Formula  Symmetry  Case  Theory  Result
CaF2-type platinum dialuminide  -  substitutional chromium impurity at the aluminum site (CrAl), 1/16 substitution  optPBE-vdW  density of states within about 0.4 eV of the Fermi energy 0.413 states/eV per atom; spin polarization P close to the Fermi level -0.71 %; total spin moment ms of the cell 3.454 μB; maximum spin magnetic moment on a single atom 3.139 μB
monoclinic Ba2Ni3Fe8Sb2O22  #12  -  r2SCAN+U  mean Bader charge on barium atoms 1.63 e; mean Bader charge on nickel atoms 1.31 e; mean Bader charge on iron atoms 1.90 e; mean Bader charge on antimony atoms 3.02 e; mean Bader charge on oxygen atoms -1.29 e